{"compound": "Sn2ZnO3", "space_group": "Cmm2, #35", "method": "r2SCAN", "volume of the conventional unit cell (Z = 4) [Å³]": 423.7, "volume per atom [Å³]": 17.65}
{"compound": "cubic CaTiO3", "method": "r2SCAN", "volume of the conventional unit cell [Å³]": 57.51, "number of formula units Z": 1}
{"compound": "AuAg2In", "space_group": "I-4m2, #119", "method": "r2SCAN", "volume of the conventional unit cell (8 atoms) [Å³]": 146.7}
{"compound": "RhCo3", "space_group": "Cmmm, #65", "method": "RPBE", "volume of the conventional unit cell [Å³]": 97.98, "number of formula units Z": 2}
{"compound": "Ti6IrCu", "space_group": "I4/mmm, #139", "method": "PET-MAD-S 1.6 (machine-learned potential)", "volume of the conventional unit cell [Å³]": 253.3, "number of atoms in the cell": 16}
{"compound": "Ag2CdSnSe3S", "space_group": "Pm, #6", "method": "PET-OMAD-S (machine-learned potential)", "volume of the conventional unit cell [Å³]": 211.4, "number of atoms in the cell": 8, "volume per atom [Å³]": 26.43}
{"compound": "CSi5", "space_group": "C2/m, #12", "method": "PBEsol", "volume of the conventional unit cell (24 atoms) [Å³]": 394.3}
{"compound": "Ba3In2N4", "space_group": "Pnna", "method": "r2SCAN", "volume of the conventional unit cell (Z = 4) [Å³]": 740.2}
{"compound": "CuTa2O6", "space_group": "Pmmm", "method": "r2SCAN+U", "volume of the conventional unit cell (72 atoms) [Å³]": 851.0, "volume per atom [Å³]": 11.82}
{"compound": "PtPdSi4", "space_group": "P4/mmm, #123", "method": "HISS", "volume of the conventional unit cell [Å³]": 93.48, "number of atoms in the cell": 6}
{"compound": "CsDyCdSe3", "space_group": "Cmcm", "method": "PBE+D3", "volume of the conventional unit cell [Å³]": 738.7, "number of atoms in the cell": 24, "volume per atom [Å³]": 30.78}
{"compound": "PdAg3", "space_group": "I4/mmm, #139", "method": "LDA", "volume of the conventional unit cell (8 atoms) [Å³]": 124.1}
{"compound": "Ag5Si", "space_group": "P-62m, #189", "method": "SevenNet-l3i5 (machine-learned potential)", "volume of the conventional unit cell (6 atoms) [Å³]": 105.0, "volume per atom [Å³]": 17.50}
{"compound": "Au2CuIn", "space_group": "I4/mmm, #139", "method": "SevenNet-l3i5 (machine-learned potential)", "volume of the conventional unit cell (8 atoms) [Å³]": 141.2, "volume per atom [Å³]": 17.65}
{"compound": "CdHg4Se3STe", "space_group": "C2221, #20", "method": "PBEsol", "volume of the conventional unit cell [Å³]": 1161, "number of atoms in the cell": 40}
{"compound": "ScGaO3", "space_group": "Pnma, #62", "method": "HSEsol", "volume of the conventional unit cell (Z = 4) [Å³]": 195.0}
{"compound": "Zr2CrTi2Mn", "space_group": "Cmcm, #63", "method": "PET-OMat-S (machine-learned potential)", "volume of the conventional unit cell (Z = 4) [Å³]": 400.9}
{"compound": "TiCo4Ga5", "space_group": "P4/mmm", "method": "r2SCAN", "volume of the conventional unit cell (10 atoms) [Å³]": 124.2}
{"compound": "WTiTe4", "space_group": "Cmm2", "method": "rev-vdW-DF2", "volume of the conventional unit cell [Å³]": 315.6, "number of formula units Z": 2}
{"compound": "CsSH", "space_group": "Pnma, #62", "method": "r2SCAN", "volume of the conventional unit cell (Z = 4) [Å³]": 316.3}
{"compound": "Ba4TiSnO8", "space_group": "C2/m, #12", "method": "rigid-ion Morse (force field)", "volume of the conventional unit cell [Å³]": 443.2, "number of atoms in the cell": 28}
{"compound": "Cr3W", "space_group": "Fm-3m, #225", "method": "PET-OMAD-S (machine-learned potential)", "volume of the conventional unit cell (Z = 4) [Å³]": 198.0}
{"compound": "KMoO2", "space_group": "R-3m", "method": "r2SCAN+U", "volume of the conventional unit cell (hexagonal axes, Z = 3) [Å³]": 165.4}
{"compound": "Cd2ZnS2Se", "space_group": "I-4m2", "method": "PBEsol", "volume of the conventional unit cell [Å³]": 284.5, "number of atoms in the cell": 12, "volume per atom [Å³]": 23.71}